First-principles data

Rb3KNp2Se6 in C2/m by r2SCAN+rVV10 -> net magnetization 0.00 μB/atom